Computed values

According to HSE06, TaRh2B4 [Immm] has a calculated E_gap of 0.00 eV.
At the r²SCAN+rVV10 level, a (2 1 0)-oriented surface of CsGe2Cl5 [Pmn2_1] shows a surface energy of 0.17 J/m².
According to r²SCAN+rVV10, ErSeI [Pmmn] has a lattice contribution to the thermal conductivity along a at 300 K (Boltzmann transport, r2SCAN functional) of 4.20 W m⁻¹ K⁻¹, a b-axis lattice thermal conductivity at 300 K from the Boltzmann transport equation with r2SCAN of 3.33 W m⁻¹ K⁻¹, a c-axis lattice thermal conductivity at 300 K from the Boltzmann transport equation with r2SCAN of 0.57 W m⁻¹ K⁻¹, a thermal-conductivity-weighted median phonon mean free path at 300 K from r2SCAN BTE calculations of 16.2 nm, an isotopically pure average lattice thermal conductivity at 300 K (r2SCAN, BTE) of 2.74 W m⁻¹ K⁻¹ and a four-phonon (4ph) share of scattering among the phonons responsible for heat transport at 300 K from the Peierls–Boltzmann equation in r2SCAN of 17.2 %.
At the r2SCAN level, FePt2O6 [P-31m] shows an orbital-resolved DOS at EF for Fe 3d (eV⁻¹ per Fe atom) of 0.15, an orbital-resolved DOS at EF for Pt 5d (eV⁻¹ per Pt atom) of 0.62 and an orbital-resolved DOS at EF for O 2p (eV⁻¹ per O atom) of 0.39.
At the r²SCAN+rVV10 level, CuCd4Zn3Sn8Sb16 [I-4] shows a G-modulus of 20 GPa and a modulus of elasticity of 52 GPa.
At the r2SCAN level, the complex formed by substitutional Sb and substitutional Ga (SbGe–GaGe) in diamond-cubic Ge shows a lowest obtained energy ΔE_min at 4.01 Å defect spacing and charge 0, measured from the closest-pair configuration of 0.18 eV, a lowest obtained energy ΔE_min at 4.71 Å defect spacing and charge 0, measured from the closest-pair configuration of 0.22 eV and a lowest obtained energy ΔE_min at 5.68 Å defect spacing and charge 0, measured from the closest-pair configuration of 0.25 eV.
According to r²SCAN+SOC, LaFeGe [P4/nmm] has a Fe orbital moment for magnetization along [1 −1 0] of 0.063 μ_B.
At the r2SCAN level, Ca3Ga2Al4 [C2/m] shows an unscreened plasma frequency of 2.99 eV, an rms electron group velocity at EF of 5.17 ×10⁵ m/s, a ρλ of 30.1 ×10⁻¹⁶ Ω m², an ωp,min of 2.50 eV, a maximum plasma energy ħω_p of 3.55 eV and a figure of merit ρλ along the optimal transport axis of 21.5 ×10⁻¹⁶ Ω m².
According to r2SCAN, a (0 0 1)-oriented surface of TiMo2C2 [Cmcm] has a vacuum work function of 3.61 eV.
At the r2SCAN level, SrMgPd2Ge2 [P-3m1] shows a 450 nm reflectance of 26 %, a 550 nm reflectance of 66 %, a 633 nm reflectance of 67 % and a 650 nm reflectance of 67 %.
At the r²SCAN with HSE06 band edges level, the H interstitial (H(i)) in RbBS3 [P2_1/c] shows an ε(−/0) − Ev of 1.58 eV and an Ec − ε(−/0) of 1.89 eV.
At the r²SCAN+rVV10 level, Cu2ReCl6 [R-3] shows a magnitude of the Re spin magnetic moment with spin-orbit coupling of 1.66 μ_B.